C4H5BrN2O (space group P-1)
functional: rVV10
volume of the conventional unit cell: 280.5 Å³
number of formula units Z: 2

BaCaSi (space group Pnma)
functional: MACE-MPA-0 (machine-learned potential)
cell volume: 394.5 Å³
number of formula units Z: 4